Computed values

With HSE, we obtain for CsCl-type BaTe a calculated band gap E_g of 1.45 eV.
With MS-PBEl, we obtain for a (010)-oriented surface of monoclinic MoSi3C4 [Cm, monoclinic] (4.6 Å film) a calculated band gap E_g of 0.00 eV.
With HSE, we obtain for orthorhombic Al4N3Sb [Pmm2, orthorhombic] a calculated band gap E_g of 0.00 eV.
Calculations on rhombohedral AlNb3(AsO4)6 [R3, rhombohedral] with r²SCAN yield a calculated band gap E_g of 3.73 eV.
Calculations on tetragonal Cs2TaI2Br4 [I4/mmm, tetragonal] with r2SCAN+rVV10 yield a calculated band gap E_g of 0.09 eV.
With mBEEF, we obtain for tetragonal Ba4SbTe2I [I4/mmm, tetragonal] a calculated band gap E_g of 1.24 eV.
Calculations on Al5P4Sb [R3m] (+0.5% biaxial strain in the (0001) plane) with HSEsol yield a calculated band gap E_g of 0.53 eV.
Calculations on triclinic Mn3Fe5O12 [P1, triclinic] with HSE yield a calculated band gap E_g of 2.22 eV.